Within r²SCAN+rVV10, glassy silicon-boron-hydrogen (6 at.% Si, 60 at.% B and 34 at.% H, ρ = 1.976 g/cm³) (remark: a learned potential made the glass) is found to have an isotropic pressure of 7.8 GPa.